## HfCoGe (space group P4/nmm, #129)
DFT-PBEsol results
unit cell volume (Z = 2): 89.72 Å³